First-principles data

[r²SCAN] orthorhombic ZrGa2 in No. 63: unit-cell volume = 219.9 Å³, number of atoms in the cell = 12, volume per atom = 18.32 Å³
[r2SCAN+U] orthorhombic PbCuGe2O6 in No. 61: unit cell volume = 1013 Å³, number of formula units Z = 8